Calculated properties

Gd-211 (Gd211) by revPBE (remark: of the electrons alone, at long wavelengths) → refractive index 2.54, birefringence 0.427
Gd2ZrO5 (P21/c) by HSE06, on the structure from r²SCAN, of the electrons alone, at long wavelengths → refractive index 2.026, birefringence 0.074
Mn4Ti3Ge2O18 (C2/m) by PBEsol+U, on the structure from r²SCAN+U, of the electrons alone, at long wavelengths → refractive index 2.688, birefringence 0.475
Ag2MgGeSe4 (Pc) by r²SCANh, of the electrons alone, at long wavelengths → refractive index 2.488, birefringence 0.044